First-principles data

orthorhombic ordered Sr0.5Ca0.5Ga [Amm2] by DFT (PBEsol) -> average DOS within approximately ±0.2 eV of the Fermi level 0.540 states/eV per atom, mean Fermi speed 4.623 10⁵ m/s, Voigt–Reuss–Hill shear modulus 21.90 GPa, Young's modulus (Voigt–Reuss–Hill average) 54.01 GPa, Drude ħω_p (rms average over x, y and z) 3.792 eV, orientation-averaged ρλ product 19.70 10⁻¹⁶ Ω m²
Sr3GeO [Pnma], self-trapped electron by r²SCAN+rVV10 (remark: no self-trapped carrier was found) -> self-trapping energy 0.00 eV
MoCoB [Pnma] by DFT (PBEsol) -> bulk modulus K 333 GPa
monoclinic ordered Cs1.5Rb0.5LiP [Pm], +3% uniaxial strain along [100] by HSE06 hybrid DFT -> calculated band gap 1.58 eV